{"compound": "ZnNi₂O₄ spinel", "method": "LDA", "magnetic moment per formula unit [μB]": 1.85}
{"compound": "ZrCoNiSi2", "space_group": "I-4m2", "method": "r²SCAN", "magnetic moment [μB/formula unit]": 0.00}
{"compound": "monoclinic arsenic selenide", "method": "r2SCAN+D4", "net moment [μB/formula unit]": 0.00}
{"compound": "Ti₃Pd₂Al₂", "space_group": "R3̄m", "method": "r²SCAN", "total magnetic moment per formula unit [Bohr magnetons]": 3.95}
{"compound": "HfTa₃Ge₄Sb₃Te", "space_group": "P4mm", "method": "r²SCAN", "net magnetic moment [μB per formula unit]": 0.00}
{"compound": "La₁₀Sn₃Ge₃", "space_group": "P6̄2m", "method": "r²SCAN", "net moment per formula unit [μB]": 4.66}
{"compound": "Mn₂OS", "space_group": "P2₁/m", "method": "mBJ", "magnetic moment per formula unit [μB]": 0.00}
{"compound": "Zr₃Cu₅", "space_group": "Cmce", "method": "r²SCAN", "remark": "the magnetic order is undecided", "magnetic moment per formula unit [μB]": 0.00}
{"compound": "Mn₂FePtNi₂", "space_group": "P3m1", "method": "LDA", "remark": "another spin order may be lower", "total magnetic moment per formula unit [μB]": 11.00}
{"compound": "LiSr₂OsO₆", "space_group": "Fm3̄m", "method": "r²SCAN", "magnetic moment [μB per formula unit]": 1.0}
{"compound": "EuGa₄", "space_group": "I4/mmm", "method": "PBEsol", "net moment per formula unit [μB]": 6.86}
{"compound": "CsK₃V₂F₁₂", "space_group": "P4̄m2", "method": "r²SCAN", "remark": "another spin order may be lower", "magnetic moment [μB per formula unit]": 2.00}